DFT results

According to DFT-r2SCAN, CaGa4O7 in #15 has a field gradient Vzz (Ca) of -2.22 ×10²¹ V/m², a field gradient's asymmetry (Ca) of 0.25, a quadrupole coupling size (Ca) of 2.19 MHz and a highest NQR line (Ca) of 0.466 MHz.
At the r2SCAN+rVV10 level, GaSeS in P1 shows a hole mass (at 2° from a) of 0.73 m_e, a hole mass (at 6° from the normal to the ab plane) of 2.7 m_e and a hole mass (at 10° from b) of 15 m_e.
According to r2SCAN+rVV10, AsI3 in #148 has a field gradient Vzz (As) of -2.84 ×10²¹ V/m², a field gradient's asymmetry (As) of 0.00, a quadrupole coupling size (As) of 21.3 MHz, a highest NQR line (As) of 10.7 MHz, a field gradient Vzz (I) of 61.1 ×10²¹ V/m² and a field gradient's asymmetry (I) of 0.61.
At the PET-MAD-S 1.6 (machine-learned potential) level, Ca5MgLa4 in #10 shows a highest zone-centre vibration of the computed cell of 193.0 cm⁻¹.
According to DFT-r2SCAN, Rb3In3RhO8 in #166 has a formation energy of -1.58 eV per atom.
At the r2SCAN+rVV10 level, InZrSe2 in #164 shows a volume of 25.0 Å³ per atom.
According to DFT (LDA), InGaB2As4 in Cm (remark: doubtful: the gap is so narrow that the bands may be inverted) has a hole mass (harmonic mean over directions) of 0.136 m_e.
At the r2SCAN+rVV10 level, Cs2Ag2Br5 in #123 shows a width of hyperbolic range of 0.79 eV and a mean interband ε2 from 800 to 2500 nm of 2.3.
According to DFT-r2SCAN, CuAuAl2 in #25 has a states at the Fermi level per eV per atom of its element (Cu 3d) of 0.092, a states at the Fermi level per eV per atom of its element (Au 5d) of 0.074 and a states at the Fermi level per eV per atom of its element (Al 3p) of 0.22.
According to BLYP, rosiaite (PbSb2O6) has a theoretical smallest direct gap of 2.536 eV.
According to DFT-HSE06, 3C-SiC has a complexity factor of the holes in HSE06 of 8.5, a hole mass in HSE06, in the lightest direction of 0.68 mₑ, a hole mass in HSE06, in the heaviest direction of 0.68 mₑ, a least vertical distance from the holes' band to the next, near its edge, in HSE06 of 0.00 eV, an assured complexity factor of the holes in HSE06 of 8.5 and an assured density-of-states mass of the holes in HSE06 of 2.83 mₑ.
According to DFT-r2SCAN, Sr2NiPt3Ga4 in P-4m2 has a mean Bader charge (Sr) of 1.43 e, a mean Bader charge (Ni) of -0.30 e, a mean Bader charge (Pt) of -1.37 e and a mean Bader charge (Ga) of 0.39 e.
According to r2SCAN+rVV10, RbAuTlSb in Amm2 has a theoretical band gap with spin-orbit coupling of 0.00 eV.
According to DFT-r2SCAN, SrMg3Pd2 in #191 has a states at the Fermi level per eV per atom of its element (Sr 4d) of 0.64 and a states at the Fermi level per eV per atom of its element (Pd 4d) of 0.12.
According to r2SCAN+rVV10, Ag2SbBr6 in Pnnm has a field gradient Vzz (Ag) of -1.96 ×10²¹ V/m², a field gradient's asymmetry (Ag) of 0.38, a field gradient Vzz (Sb) of -1.87 ×10²¹ V/m², a field gradient's asymmetry (Sb) of 0.44, a quadrupole coupling size (Sb) of 24.6 MHz and a highest NQR line (Sb) of 7.13 MHz.
According to r2SCAN+U, CuPdPuO6 in P-1 has an electrons per atom (filled shells, Pu 5f) of 4.8, a band centre from the valence band top (filled shells, Pu 5f) of -2.07 eV, an electrons per atom (filled shells, O 2p) of 4.6 and a band centre from the valence band top (filled shells, O 2p) of -3.46 eV.
According to DFT-r2SCAN, FeBe4Al in #216 has a colour CIELAB (L*) of 76, a colour CIELAB (a*) of 0.00, a colour CIELAB (b*) of 0.00 and a colour CIELAB (C*) of 1.
At the r2SCAN+rVV10 level, K3ScU2S6 in #12 shows a formation energy of -1.85 eV per atom.
At the r2SCAN+rVV10 level, Cs2Pd3S4 in #69 (temperature: 300 K) shows a lattice thermal conductivity within one 100 nm grain (a) of 3.6 W/(m K), a lattice thermal conductivity within one 100 nm grain (b) of 3.5 W/(m K) and a lattice thermal conductivity within one 100 nm grain (c) of 0.49 W/(m K).
At the DFT-r2SCAN level, ordered Cd0.6Hg0.4Se0.6Te0.4 in #160 (under an applied pressure of 4 GPa) shows a volume of 23.9 Å³ per atom.
At the r2SCAN+rVV10 level, PrPdSb2 in #129 shows a width of hyperbolic range of 0.00 eV and a mean interband ε2 from 800 to 2500 nm of 38.
At the r2SCAN+rVV10 with HSE06 band edges level, the monolayer PtTe2/Sb(0001) interface (remark: this method failed a lab check: a barrier's change between two contacts, against spectra) shows an electron barrier of 0.412 eV and a hole barrier of 0.239 eV.
According to r2SCAN+rVV10, IrF3 in #12 has a hole mass (at 2° from the normal to the ab plane) of 3.1 m_e, a hole mass (at 2° from a) of 10 m_e and a hole mass (along b) of 14 m_e.
According to DFT-r2SCAN, V4GaPN2 in #187 has a states at the Fermi level of 0.61 per eV per atom.